DFT results

Compound, Space group, Theory, Result
ZrNBr, Pmmn, r2SCAN+rVV10, cell volume 128.9 Å³; number of atoms in the cell 6; volume per atom 21.49 Å³
MgAgInS3, Cm, PBEsol, cell volume (Z = 2) 280.9 Å³
Mg6ZnO7, R-3m, PET-MAD-S 1.6 (machine-learned potential), volume of the conventional unit cell (hexagonal axes) 392.9 Å³; number of atoms in the cell 42
ordered Hf0.5Zr0.5O2, I-4m2, r²SCAN, volume of the conventional unit cell 170.2 Å³; number of atoms in the cell 12; volume per atom 14.18 Å³
MgCdHF3, Cmcm, PBE, volume of the conventional unit cell 312.3 Å³; number of formula units Z 4
NiSeS, P213, r²SCAN, unit-cell volume (12 atoms) 201.7 Å³; volume per atom 16.81 Å³
Mg4AgGa5, P4/mmm, SevenNet-0 (machine-learned potential), unit cell volume (10 atoms) 190.6 Å³
ScIr3B4, P63/m, r²SCAN, cell volume 172.0 Å³; number of formula units Z 2
Pd7Sn8, P2/m, r²SCAN, unit cell volume (Z = 1) 301.3 Å³
PBr2Cl, P212121, r2SCAN+D4, unit cell volume 499.7 Å³; number of atoms in the cell 16
Zn3Sb2, Pn-3m, r²SCAN, conventional cell volume 247.7 Å³; number of atoms in the cell 10
Ti2Si2O7, C2/m, r2SCAN+rVV10, cell volume 241.1 Å³; number of formula units Z 2